Compound & Symmetry & Method & Remark & Result \\
\hline
orthorhombic Pd$_5$Al$_3$ & Cmmm & r2SCAN meta-GGA & - & cell volume (16 atoms) 229.4 Å³ \\
PdCd4Au2 & P-4m2 & PET-MAD-S 1.6 (machine-learned potential) & - & cell volume (7 atoms) 139.0 Å³; volume per atom 19.86 Å³ \\
Ru2Co3Ni3 & P-4m2 & DFT (PBE) & doubtful & cell volume 94.38 Å³; number of atoms in the cell 8; volume per atom 11.80 Å³ \\
Cu2ZnGeTe2Se2 & P1 & PET-MAD-S 1.6 (machine-learned potential) & - & cell volume 195.4 Å³; number of formula units Z 1 \\
Ag2Cu2TiSe4 & I-42m & MACE-MPA-0 (machine-learned potential) & - & cell volume (18 atoms) 417.1 Å³ \\
Na2Sn(BO3)2 & R-3 & r2SCAN meta-GGA & - & cell volume (hexagonal axes, Z = 3) 354.8 Å³ \\
NbNi3Al2 & P4/mmm & r2SCAN meta-GGA & - & cell volume (6 atoms) 74.94 Å³; volume per atom 12.49 Å³ \\
tetragonal Mg$_6$SnSiO$_2$ & P4/mmm & SevenNet-l3i5 (machine-learned potential) & - & cell volume 155.5 Å³; number of formula units Z 1 \\
orthorhombic CaVO$_3$ & Cmcm & PET-OMat-S (machine-learned potential) & - & cell volume (20 atoms) 347.3 Å³ \\
monoclinic gallium sesquioxide & C2/m & DFT (PBEsol) & - & cell volume (30 atoms) 333.6 Å³ \\
ZrTa11Si24 & C2 & r2SCAN meta-GGA & - & cell volume (72 atoms) 1048 Å³; volume per atom 14.56 Å³ \\
W2TaVC2 & Cm & PET-OMat-S (machine-learned potential) & - & cell volume 151.6 Å³; number of atoms in the cell 12 \\
orthorhombic SnMgO$_2$ & Imma & rev-vdW-DF2 & - & cell volume (Z = 4) 271.0 Å³ \\
monoclinic Cs$_2$Na$_{10}$Pt$_{14}$Cu$_8$Zn & C2/m & r2SCAN meta-GGA & - & cell volume 1334 Å³; number of formula units Z 2 \\
monoclinic Ca$_6$SeTe$_2$S$_3$ & C2 & HSE06 hybrid DFT & - & cell volume (Z = 2) 642.7 Å³; volume per atom 26.78 Å³ \\
monoclinic TaNbAsP & Cm & PET-OMat-S (machine-learned potential) & - & cell volume (24 atoms) 405.1 Å³ \\